{"formula": "monoclinic F6 Ni1 Pd1 Rb1", "sg": "No. 5", "xc": "r2SCAN+U", "300 K effective density of valence-band states NV [cm^-3]": 1.1e+21, "splitting between the top valence band and the next same-spin band [eV]": 1.02, "energy separation between the spin-up and spin-down valence-band maxima [eV]": 0.88}
{"formula": "hexagonal Ag1 In1 Zr1", "sg": "No. 194", "xc": "r²SCAN", "EFG tensor eigenvalue Vzz for In [×10²¹ V/m²]": 12.3, "EFG asymmetry parameter η at the In site": 0.00, "modulus of the indium nuclear quadrupole coupling e²Qq/h [MHz]": 230, "position of the highest-frequency peak in the indium NQR spectrum [MHz]": 38.3}
{"formula": "Ti3PtC2", "sg": "P63/mmc", "xc": "r²SCAN", "bulk modulus [GPa]": 222}
{"formula": "PtIn6Ge2O9", "sg": "Fm-3m", "case": "holes", "xc": "r2SCAN + SOC", "600 K Seebeck coefficient when doped to 1e+18 carriers per cubic centimeter [μV K⁻¹]": 781, "600 K Seebeck coefficient when doped to 1e+19 carriers per cubic centimeter [μV K⁻¹]": 582, "600 K Seebeck coefficient when doped to 1e+20 carriers per cubic centimeter [μV K⁻¹]": 384, "600 K Seebeck coefficient when doped to 1e+21 carriers per cubic centimeter [μV K⁻¹]": 186}
{"formula": "monoclinic ordered IrGe0.25Si0.75", "sg": "No. 6", "xc": "r²SCAN", "number of electrons in occupied 3p states per Si atom": 2.7, "occupied Si 3p band center relative to the Fermi level [eV]": -4.55}
{"formula": "tetragonal Ag1 Ba1 Ge1 Mg2", "sg": "No. 107", "xc": "r²SCAN", "average volume of barium atoms by Bader partitioning [Å3]": 28.4, "average volume of magnesium atoms by Bader partitioning [Å3]": 9.0, "average volume of silver atoms by Bader partitioning [Å3]": 39.8, "average volume of germanium atoms by Bader partitioning [Å3]": 41.9}
{"formula": "Zr2MoCu", "sg": "Fm-3m", "xc": "r²SCAN", "elastic constant C11 [GPa]": 205, "elastic constant C12 [GPa]": 112, "elastic constant C44 [GPa]": 61.4}
{"formula": "SrPbCl4", "sg": "I41/amd", "xc": "r2SCAN+rVV10", "EFG tensor eigenvalue Vzz for Cl [×10²¹ V/m²]": -1.89, "EFG asymmetry parameter η at the Cl site": 0.98, "modulus of the chlorine nuclear quadrupole coupling e²Qq/h [MHz]": 3.73, "position of the highest-frequency peak in the chlorine NQR spectrum [MHz]": 2.15}
{"formula": "MgCr2Al10", "sg": "Cmcm", "xc": "r²SCAN", "PDOS(EF) of chromium 3d orbitals per eV per atom of Cr": 0.82, "PDOS(EF) of aluminum 3p orbitals per eV per atom of Al": 0.24}
{"formula": "tetragonal Ag1 Al1 Te4 Zn2", "sg": "No. 121", "xc": "r2SCAN+rVV10", "dE_g/dP [meV/GPa]": 81.1, "calculated dE_g/d ln V [eV]": -4.17, "calculated logarithmic volume derivative of the minimum direct bandgap [eV]": -4.17, "inverse volume compressibility [GPa]": 51.4}
{"formula": "monoclinic ordered SiTe0.5Se1.5", "sg": "No. 8", "case": "hole carriers", "xc": "r2SCAN + SOC", "600 K Seebeck coefficient when doped to 1e+18 carriers per cubic centimeter [μV K⁻¹]": 702, "600 K Seebeck coefficient when doped to 1e+19 carriers per cubic centimeter [μV K⁻¹]": 503, "600 K Seebeck coefficient when doped to 1e+20 carriers per cubic centimeter [μV K⁻¹]": 307, "600 K Seebeck coefficient when doped to 1e+21 carriers per cubic centimeter [μV K⁻¹]": 120}
{"formula": "monoclinic Ca1 Mo2 O7", "sg": "No. 4", "xc": "r²SCAN", "maximum Pockels coefficient r_max [pm/V]": 1.61, "maximum electro-optic figure of merit n³r [pm/V]": 7.02, "max. EO figure of merit n³r/εr (εr parallel to the field) [pm/V]": 1.06}
{"formula": "monoclinic Ca2 Hf1 O6 V1", "sg": "No. 14", "xc": "r2SCAN+U", "modulus of rigidity [GPa]": 97.3, "Young's modulus of elasticity [GPa]": 248, "Poisson ratio": 0.27, "density ρ [g/cc]": 5.74, "inverse volume compressibility [GPa]": 181, "universal elastic anisotropy index": 0.16}
{"formula": "hexagonal Sn3 Yb5", "sg": "No. 193", "xc": "r²SCAN", "volume [Å3/atom]": 30.1}
{"formula": "Fm-3m Rb2Te(111) on Pnma SrGd2O4(100)", "xc": "r2SCAN+rVV10 with HSE06 band edges", "remark": "4f levels left out", "valence band offset of Rb2Te with respect to SrGd2O4 [eV]": 1.29, "conduction band offset of Rb2Te with respect to SrGd2O4 [eV]": -1.28}
{"formula": "trigonal Cs3 I9 Sb2", "sg": "No. 164", "measured": "band gap 2.05 eV (layered perovskite)", "xc": "HSE", "calculated Eg (direct) [eV]": 1.87, "calculated band-gap energy (incl. SOC) [eV]": 1.69, "calculated minimum direct band gap with spin-orbit coupling [eV]": 1.71}
{"formula": "orthorhombic I1 S1 Sc1", "sg": "No. 59", "case": "geometry: r2SCAN-rVV10", "xc": "DD-r2SCANH with spin-orbit coupling", "calculated bandgap energy [eV]": 2.93}
{"formula": "3R-MoTe2", "sg": "R3m", "case": "W on Mo's site, in the growth that favours it most", "xc": "r2SCAN+rVV10 with HSE06 band edges", "remark": "further charges may be stable", "E_form (EF at midgap) [eV]": 0.10}
{"formula": "EuGdSe2", "sg": "R-3m", "xc": "r2SCAN+rVV10", "PDOS(EF) of europium 5d orbitals per eV per atom of Eu": 0.44, "PDOS(EF) of europium 4f orbitals per eV per atom of Eu": 0.16, "PDOS(EF) of gadolinium 5d orbitals per eV per atom of Gd": 0.70, "PDOS(EF) of gadolinium 4f orbitals per eV per atom of Gd": 0.19, "PDOS(EF) of selenium 4p orbitals per eV per atom of Se": 0.058}
{"formula": "trigonal Ca1 F6 Mn1 Zn1", "sg": "No. 163", "xc": "r2SCAN+U", "elastic constant C11 [GPa]": 146, "elastic constant C12 [GPa]": 80.8, "elastic constant C13 [GPa]": 70.7, "elastic constant C33 [GPa]": 83.5, "elastic constant C44 [GPa]": 45.2, "elastic constant C15 [GPa]": -1.2}
{"formula": "Sr4Ga(CN2)N3", "sg": "P21/c", "xc": "r²SCAN", "K/μ": 1.69, "vl [km/s]": 5.07, "vt [km/s]": 2.92, "average sound velocity [km/s]": 3.24, "Debye temperature TD [K]": 377, "minimum lattice thermal conductivity κ_min [W/m-K]": 0.93}
{"formula": "cubic Al1 Mn1 Mo2", "sg": "No. 216", "xc": "PET-OMat-S (machine-learned potential)", "remark": "not the ground state", "lowest zone-centre optic mode frequency (negative when imaginary) [cm⁻¹]": 168.5}
{"formula": "La2Pd4Ga3Si", "sg": "C222", "case": "Cd substituting for Ga (4-fold site), 1 in 9", "xc": "optB88-vdW", "remark": "doubtful: it includes the strain energy of another functional's geometry", "substitution energy [eV]": 0.58}
{"formula": "orthorhombic perovskite CaTiO3", "case": "(010)-oriented surface, outermost layer O, subsurface Ti, from the bulk band edges", "xc": "HSE", "surface EA [eV]": 3.71}
{"formula": "Au8In2Sn", "sg": "Immm", "xc": "HSE", "calculated bandgap energy [eV]": 0.00}
{"formula": "orthorhombic Nb5 Ni1", "sg": "No. 65", "xc": "MACE-MPA-0 (machine-learned potential)", "lowest zone-centre optic mode frequency (negative when imaginary) [cm⁻¹]": 90.47}
{"formula": "PbIn2UBr8", "sg": "P-1", "xc": "r2SCAN+U", "formation energy [eV/atom]": -1.18}
{"formula": "rhombohedral Ba2 Ge1 I6", "sg": "No. 166", "xc": "HSE06+D3(BJ)", "calculated min. direct gap [eV]": 2.475, "mh* (harmonic average over directions) [m_0]": 1.115, "VRH shear modulus G [GPa]": 6.95, "E_VRH [GPa]": 17.95, "C11 [GPa]": 25.11, "C12 [GPa]": 7.90}
{"formula": "MgO", "sg": "Fm-3m", "case": "Ti on Mg's site next to a vacancy of O", "xc": "r²SCAN", "remark": "Ti_Mg–v_O(+4) may not be converged", "binding energy of the complex ((Ti_Mg–V_O)^•••• formed from Ti_Mg^•• + V_O^••, > 0 is attractive) [eV]": -1.95}
{"formula": "monoclinic F2 N2 Pd1", "sg": "No. 12", "xc": "HSE", "calculated bandgap energy [eV]": 3.04}
{"formula": "monoclinic O5 P1 Ru1", "sg": "No. 15", "case": "absolute temperature 300 K", "xc": "r²SCAN", "phonon thermal conductivity (κph) [W/m-K]": 10, "lattice thermal conductivity κl in the absence of isotopic disorder [W/m-K]": 10, "κph with boundary scattering for 100 nm grains [W/m-K]": 6.9, "phonon thermal diffusivity [mm²/s]": 4.5, "isochoric heat capacity per unit volume [MJ/(m³ K)]": 2.33, "heat-capacity-weighted anharmonic linewidth-to-frequency ratio in percent": 1.6}
{"formula": "cubic Ga1 Nb6 W1", "sg": "No. 200", "xc": "r²SCAN", "intraband plasma frequency [eV]": 3.42, "root-mean-square Fermi velocity [×10⁵ m/s]": 3.46, "resistivity–mean free path product (ρλ) [×10⁻¹⁶ Ω m²]": 15.4}